First-principles data

| formula | symmetry | method | remark | result |
|---|---|---|---|---|
| Cu2MgSiSe2S2 | C2 | DFT (r2SCAN) | signs depend on the cell's orientation | electrooptic constant r63 -0.75 pm/V; electrooptic constant r32 -0.69 pm/V; electrooptic constant r52 -0.66 pm/V; electrooptic constant r12 0.65 pm/V; electrooptic constant r43 -0.60 pm/V; electrooptic constant r61 0.36 pm/V |
| silver mercury aluminum sulfide (AgHg2AlS4) | I-42m, No. 121 | DFT (r2SCAN) | signs depend on the cell's orientation | electrooptic constant r41 12.6 pm/V; electrooptic constant r63 6.31 pm/V |
| Sr2LaNbN4 | Pmn21 | DFT (r2SCAN) | signs depend on the cell's orientation | electrooptic constant r33 7.45 pm/V; electrooptic constant r23 -3.38 pm/V; electrooptic constant r13 -2.91 pm/V; electrooptic constant r42 -1.51 pm/V; electrooptic constant r51 -1.38 pm/V |
| zinc titanium oxide (Zn3Ti2O7) | Cmc21, No. 36 | DFT (r2SCAN) | signs depend on the cell's orientation | electrooptic constant r33 38.3 pm/V; electrooptic constant r42 20.7 pm/V; electrooptic constant r23 19.7 pm/V; electrooptic constant r13 11.0 pm/V; electrooptic constant r51 6.62 pm/V |